DFT results

Formula; Space group; System; Theory; Remark; Result; experiment
CaAs2O6; P-31m; -; DFT (r2SCAN); -; static relative permittivity 9.7; -
L10 PdMn; -; -; DFT (LDA); -; "noncollinear stabilization energy relative to the most stable collinear configuration 0.0 meV per magnetic atom; energy gain of noncollinear order at fixed geometry 0.0 meV per magnetic atom; noncoplanar energy gain ΔE vs. the lowest collinear or coplanar spin arrangement 0.0 meV per magnetic atom; stabilization energy of the most stable spin configuration found, collinear or not, relative to the trial's own configuration 0.0 meV per magnetic atom; net magnetization per magnetic atom after relaxation of the spin directions 0.00 Bohr magnetons; magnetization allowing for noncollinear spins 0.00 T"; -
chalcopyrite CuBSe2; I-42d; -; r2SCAN+rVV10; -; net magnetic moment μ 0.00 μB per atom; -
NaI; Fm-3m; -; SCAN; -; a-axis length 6.434 Å; a = 6.473 Å (rocksalt, 298 K)
In2AgAsS2; I-4m2; -; r2SCAN+rVV10 shifted to the HSE06 gap; -; "refractive index for 589 nm light polarised normal to the c axis 2.84; refractive index along the c axis at 589 nm 2.93"; -
Sr4Zn2AlSi5; P-6m2; -; DFT (r2SCAN); -; electronic DOS at the Fermi energy 0.35 per eV per atom; -
Bi2AgSe3Cl; P21/m; F_Se, 2e (0.69, 0.25, 0.59); r2SCAN+rVV10 with HSE06 band edges; -; "donor level (+1/0) above E_v 1.10 eV; donor level (+1/0) below E_c 0.00 eV"; -
rutile GeO2; P42/mnm; Al_Ge-N_O pair; DFT (r2SCAN); Al_Ge–N_O(+3) has rearranged away from the named sites; metastable triple donor level (+3/+2) above E_v 0.61 eV; -
U2SrS6; P-31m; -; r2SCAN+rVV10; -; "strontium electric field gradient (V_zz) 0.89 ×10²¹ V/m²; EFG asymmetry (Sr) 0.00; modulus of the strontium nuclear quadrupole coupling e²Qq/h 6.54 MHz; highest Sr NQR frequency 1.09 MHz; sulfur electric field gradient (V_zz) -0.43 ×10²¹ V/m²; EFG asymmetry (S) 0.28"; -
Be2GeSiP4; I-4; -; G0W0 from r2SCAN; -; one-shot GW band gap 1.79 eV; -
NaPu5Cl12; C2/m; -; r2SCAN+rVV10; -; ΔH_f -2.32 eV per atom; -
Mg2PdAgAu4; P4/mmm; -; DFT (r2SCAN); -; "ε″ (interband, 3 eV) 7.9; ε″ (interband, 5 eV) 4.7"; -
Np2BiTl3O9; P-3m1; -; r2SCAN shifted to the HSE06 gap; -; "theoretical blueshift of the absorption onset from the bandgap 0.18 eV; threshold energy for direct absorption of 10 per micrometer 2.97 eV; absorption coefficient at 589 nm from direct transitions 0.00 per μm; η_max of an ideal 0.5 μm thick solar cell (direct transitions only) 7.3 %"; -
La3Au2Ga4; C2/m; -; DFT (r2SCAN); -; electronic density of states N(E_F) with SO coupling 0.50 per eV per atom; -
SnCu2Te3; Cc; -; r2SCAN+rVV10; -; theoretical electronic band gap E_g with SOC included 0.00 eV; -
LaCu2Ga3; P6/mmm; +0.8% biaxial strain in the (10-10) plane; DFT (PBEsol); -; frequency of the lowest Γ-point optical mode (negative values denote imaginary frequencies) 77.54 1/cm; -